DFT results

orthorhombic BaSrPd$_{2}$In$_{4}$ (Amm2) by r2SCAN → unscreened plasma energy of free electrons 3.90 eV, least unscreened plasma energy over polarisations 3.73 eV, lowest plasmon 10.84 eV, plasmonic quality −ε1/ε2 at 633 nm 0.10, sunlight absorbed by an opaque piece 41 %, daylight through a 10 nm film 29 %
hexagonal ZrAgAu (P$\bar{6}$m2) by r2SCAN → unscreened plasma energy of free electrons 5.32 eV, least unscreened plasma energy over polarisations 4.84 eV, lowest plasmon 11.96 eV, plasmonic quality −ε1/ε2 at 633 nm 0.15, sunlight absorbed by an opaque piece 39 %, daylight through a 10 nm film 17 %
orthorhombic La$_{6}$PdZn$_{5}$ (Cmmm) by r2SCAN → unscreened plasma energy of free electrons 2.99 eV, least unscreened plasma energy over polarisations 2.91 eV, lowest plasmon 11.64 eV, plasmonic quality −ε1/ε2 at 633 nm 0.19, sunlight absorbed by an opaque piece 38 %, daylight through a 10 nm film 23 %
hexagonal Zr$_{4}$AuSnC$_{2}$ (P$\bar{6}$m2) by r2SCAN → unscreened plasma energy of free electrons 3.67 eV, least unscreened plasma energy over polarisations 2.42 eV, lowest plasmon 15.74 eV, sunlight absorbed by an opaque piece 46 %, daylight through a 10 nm film 25 %, width of hyperbolic range 0.00 eV